Calculated properties

We ran r2SCAN on Ru2MgSrO8 (space group P-3m1) and found that its mean field temperature is 19 K, its Curie Weiss temperature is -58 K, its magnon bandwidth is 9.9 meV, its fastest magnon speed is 6.4 km/s and its slowest magnon speed is 0.44 km/s.

When AgVP2S6 (space group P2/c) is calculated with r2SCAN, the mean field temperature is 397 K, the Curie Weiss temperature is -389 K, the magnon bandwidth is 116 meV, the fastest magnon speed is 52 km/s and the slowest magnon speed is 3.6 km/s.